DFT results

## Pt5CoAl6 (Cmmm, orthorhombic)
PET-OMat-S (machine-learned potential) results
volume of the unit cell (24 atoms): 344.2 Å³
volume per atom: 14.34 Å³

## AlB2N2As (Cm, monoclinic)
r²SCAN+rVV10 results
volume of the unit cell (12 atoms): 168.7 Å³
volume per atom: 14.06 Å³

## Zr3CTe3 (P2_1/m, monoclinic)
r2SCAN results
volume of the unit cell (14 atoms): 328.2 Å³
volume per atom: 23.44 Å³

## MgLu3Rh3Zn2 (Amm2, orthorhombic)
PBEsol results
volume of the unit cell: 325.6 Å³
number of formula units Z: 2

## AgScTe2 (P-4m2, tetragonal)
mBEEF results
volume of the unit cell: 137.2 Å³
number of formula units Z: 1
volume per atom: 34.30 Å³

## K3BP2 (C2/c, monoclinic)
r²SCAN+rVV10 results
volume of the unit cell (Z = 4): 679.9 Å³
volume per atom: 28.33 Å³

## cubic Laves phase CaPt2
r2SCAN results
volume of the unit cell (Z = 8): 449.5 Å³

## BaLa2Co (P-3m1, trigonal)
PBEsol results
volume of the unit cell (Z = 1): 137.4 Å³

## Sc2RuIr (Fm-3m)
r2SCAN results
volume of the unit cell (16 atoms): 262.1 Å³

## K2NiO2 (I4/mmm, tetragonal)
r2SCAN results
volume of the unit cell (Z = 2): 196.4 Å³
volume per atom: 19.64 Å³

## A-type Y2O3
PET-OMat-S (machine-learned potential) results
volume of the unit cell: 68.74 Å³
number of atoms in the cell: 5

## SmAgGe (Cmc2_1, orthorhombic)
PET-OMat-S (machine-learned potential) results
volume of the unit cell (12 atoms): 268.2 Å³